With r2SCAN+rVV10, we obtain for a vertical In2Se3-oct/phosphorene heterostructure of monolayers (remark: unreliable, as it has next to no gap) an interlayer adhesion energy of 15.91 meV/Å², a van der Waals gap of 3.415 Å and an interface dipole (ID) of 0.323 eV.
Calculations on orthorhombic Pt1 Se1 Sn1 (Pca21) with r2SCAN yield a static dielectric constant κ of 27.0.
Calculations on orthorhombic In1 S1 (Pnnm) with r2SCAN yield a percent expansion of the a axis for 1% volume expansion of 1.01, a Δb/b (%) per 1% ΔV/V of -0.07 and a per cent change in c-axis length for a unit-cell volume change of 1 per cent of 0.06.
With r2SCAN, we obtain for trigonal O6 Pd1 Sb2 (P321) an O 2p PDOS per atom integrated over occupied states of 5.0 and a DOS-weighted average of E − E_F over occupied O 2p states of -4.36 eV.